Computed values

Crystal  Space group  System  Theory  Remark  Result
CrWO3  P21/c  at a temperature of 300 K  r2SCAN+U  -  frequency below which heat is carried (50%) 66 cm-1; frequency below which heat is carried (90%) 127 cm-1
Ba3NiSn2O9  P-3m1  -  r2SCAN+U  -  electrons per atom (filled shells, Sn 5p) 0.9; band centre from the Fermi level (filled shells, Sn 5p) -4.00 eV; electrons per atom (filled shells, O 2p) 5.1; band centre from the Fermi level (filled shells, O 2p) -1.82 eV
Ca9Te2SeC9  P-62m  -  SCAN+rVV10  -  hole mass (harmonic mean over directions) 0.488 m_e
Hf2Nb2CN2  Imm2  -  PET-OMat-S (machine-learned potential)  -  lowest optical phonon at the zone centre (negative if imaginary) 132.2 cm⁻¹
Hf4CN  Cmmm  -  SevenNet-0 (machine-learned potential)  -  lowest optical phonon at the zone centre (negative if imaginary) -29.83 cm⁻¹
C16H13Cl2P  P-1  -  r2SCAN+rVV10  -  field gradient Vzz (P) -18.3 ×10²¹ V/m²; field gradient's asymmetry (P) 0.29
Y3Ni2In3  P-62m  -  r²SCAN  -  nearest neighbours (Y–Ni) 2.89 Å; nearest neighbours (Ni–In) 2.91 Å
B3 AlP  -  cobalt-on-aluminum substitution  HSE  -  zero phonon line (electron capture at charge 0) 1.71 eV; relaxation energy (electron capture at charge 0) 0.18 eV; mean phonon energy (electron capture at charge 0) 44 meV; emission peak if radiative (electron capture at charge 0) 1.53 eV
BaSrCuSi3  Fmmm  -  r²SCAN  -  quadrupole coupling size (Sr) 18.2 MHz; highest NQR line (Sr) 3.03 MHz; field gradient Vzz (Cu) 6.60 ×10²¹ V/m²; field gradient's asymmetry (Cu) 0.03; quadrupole coupling size (Cu) 35.1 MHz; highest NQR line (Cu) 17.6 MHz
ScZn2Al  Ama2  -  r²SCAN  -  nearest neighbours (Zn–Al) 2.75 Å; nearest neighbours (Zn–Zn) 2.75 Å; nearest neighbours (Sc–Zn) 2.81 Å
YCrSeO6  P-31c  -  r2SCAN+U  -  energy above hull 39 meV/atom; density 5.09 g/cm³
LaV3O9  P21/m  interstitial oxygen, at the allowed chemical potentials that minimize its formation energy  r2SCAN with HSE06 band edges  further charges may be stable  formation energy with Fermi level in mid gap 2.21 eV